Computed values

Formula	Symmetry	Case	Functional	Remark	Result
Pt6Ni5P	Immm, No. 71	(001) facet, 11.5 Å film	r²SCAN+rVV10	-	magnetic moment per atom 0.48 μB/atom
Nb2O2F3	C2/c, No. 15	-	r²SCAN	-	heat capacity per unit mass at 300 K 0.513 J/(g K)
Co5RhIr4	P-1	-	r²SCAN	-	3d orbital population per Co atom (occupied states) 7.6; Co 3d-band center vs. EF (occupied states) -3.06 eV; 4d orbital population per Rh atom (occupied states) 8.3; Rh 4d-band center vs. EF (occupied states) -3.03 eV; 5d orbital population per Ir atom (occupied states) 8.0; Ir 5d-band center vs. EF (occupied states) -3.55 eV
AuScSnS3	Pnma	-	r²SCAN	-	hole–LO-phonon Fröhlich coupling αh 0.878; binding energy E_pol of a hole polaron 24 meV; polaron effective mass mp* (holes) 0.59 m₀; mean LO phonon frequency ωLO 27 meV
Sr2PtGa7	P-4m2	-	r²SCAN	-	Fermi-level DOS projected onto Sr 4d orbitals (per eV per Sr atom) 0.30; Fermi-level DOS projected onto Pt 5d orbitals (per eV per Pt atom) 0.30; Fermi-level DOS projected onto Ga 4s orbitals (per eV per Ga atom) 0.057; Fermi-level DOS projected onto Ga 4p orbitals (per eV per Ga atom) 0.26
SrCuInS3	P21/m, No. 11	(001) facet, 8.1 Å film	TASK	-	surface EA 3.29 eV
defect-spinel Al2S3	-	vacant Al site, site 8e at 0 0.25 0.2, in the growth that favours it most	r²SCAN with HSE06 band edges	further charges may be stable	formation energy in the +3 charge state with the Fermi level at the valence band maximum 1.14 eV; formation energy in the +1 charge state with the Fermi level at the valence band maximum 1.54 eV; formation energy in the 0 charge state with the Fermi level at the valence band maximum 2.85 eV; formation energy in the -2 charge state with the Fermi level at the valence band maximum 3.92 eV; formation energy in the -3 charge state with the Fermi level at the valence band maximum 4.99 eV
Ga2SeTe2	Cc, No. 9	-1% biaxial strain in the (010) plane	PBEsol	-	lowest Γ-point phonon frequency excluding acoustic modes (imaginary reported as negative) 36.16 cm^-1
Rh3Ga	Imm2, No. 44	-	r²SCAN	-	mean Bader charge on rhodium atoms -0.21 e; mean Bader charge on gallium atoms 0.63 e
WMo	Fd-3m	-	r²SCAN	-	volume per atom 15.8 Å^3/atom
NiPtF6	P312	-	r²SCAN	doubtful	reciprocal of the direction-averaged inverse hole effective mass 6.456 m₀
Ca2AgScSe4	P2/m, No. 10	-	r²SCAN	-	DOS effective mass md* of the conduction band 1.4 m₀; 300 K effective density of conduction-band states NC 4.3e+19 cm⁻³; energy offset of the second conduction band from the first 1.00 eV; mh* 0.60 m₀; hole density-of-states effective mass 0.77 m₀; hole effective density of states (Nv) at 300 K 1.7e+19 cm⁻³